Task: estimate the r2SCAN result for Cu2 S4 Sc1 Tm1 [P2/m] (remark: 4f moments left out).
Answer: net magnetic moment 0.00 μB/formula unit

Q: What does r2SCAN give for Ag1 As1 Se1 [Pnma]?
A: The magnetic moment is 0.00 μB per formula unit.

Task: estimate the r²SCAN+rVV10 result for tetragonal Mn3Ga.
Answer: total magnetic moment 1.98 μB per formula unit

Task: estimate the r²SCAN+rVV10 result for Br6 Cs2 In1 Sc1 [I4/m].
Answer: magnetic moment per formula unit 0.00 μB

Task: estimate the r²SCANh result for Al15 O32 Sb1 Sn8 [P1].
Answer: magnetic moment 0.00 μB per formula unit

Task: estimate the r2SCAN result for Nb1 O7 Y3 [C2221].
Answer: net magnetic moment 0.00 μB per formula unit

Task: estimate the r2SCAN result for Ba1 Nb1 O6 Rb1 Sn1 [P4/nmm].
Answer: magnetic moment 0.00 μB per formula unit

Task: estimate the revPBE result for MnFe2Ni [P4/mmm] (remark: doubtful).
Answer: net magnetic moment 2.82 μB per formula unit

Task: estimate the HSE06+D3 result for Cd2 In1 Li1 Te4 [I-42m].
Answer: magnetic moment per formula unit 0.00 μB

Q: What does r2SCAN give for Ni2 Pu1 Si2 [I4/mmm]?
A: The M_tot is 0.00 μB per formula unit.

Task: estimate the r2SCAN result for Co3 Ni1 Sc2 [R-3m].
Answer: magnetic moment 3.14 μB per formula unit

Q: What does optB86b-vdW give for Ge1 In2 Se4 [C2/m]?
A: The magnetic moment per formula unit is 0.00 μB.